DFT results

crystal & space group & case & functional & remark & result \\
\hline
Nb3V5 & P4/mmm, no. 123 & - & PET-OMAD-S (machine-learned potential) & without LO-TO splitting & highest optical phonon frequency at Γ 259 cm⁻¹ \\
Cr3Ni5 & Cmmm, no. 65 & - & MEAM (force field) & - & Hill-averaged shear modulus G_H 70.45 GPa; E_Hill 187.9 GPa; Voigt-Reuss-Hill Poisson ratio ν_VRH 0.334; polycrystalline longitudinal elastic wave velocity v_l 5.837 km/s; polycrystalline shear wave velocity 2.917 km/s; elastic-constant Debye temperature T_D 434.6 K \\
PtSrTe & I41md, no. 109 & - & GGA-PBEsol & - & density of states within about 0.2 eV of the Fermi energy 0.260 states/eV per atom; Hill-averaged shear modulus G_H 22.14 GPa; E_Hill 60.29 GPa; C11 102.8 GPa; C12 40.46 GPa; C13 59.27 GPa \\
Bi2GeIn2 & C2/m, no. 12 & with the lattice vectors of In2SnBi2 & BLYP & doubtful & density of states within about 0.2 eV of the Fermi energy 0.378 states/eV per atom \\
I2S2Ti & - & antimony-for-sulfur substitution (Sb_{S}) (site 1 of 2) in a sheet, 1 out of 12 & HSE & - & substitution energy E_sub 1.5 eV \\
Pd4Pt3Zr & Immm, no. 71 & - & r²SCAN & - & mean Bader charge on zirconium atoms 1.93 e; mean Bader charge on palladium atoms -0.08 e; mean Bader charge on platinum atoms -0.54 e \\
Al2IrPdSr & P4/nmm, no. 129 & - & r²SCAN & - & formation enthalpy -0.8 eV per atom \\
RuB2 on top of GaN(0001) & - & - & r²SCAN with HSE06 band edges & this method failed its lab check & Schottky barrier to the conduction band 1.41 eV; Schottky barrier to the valence band 1.74 eV \\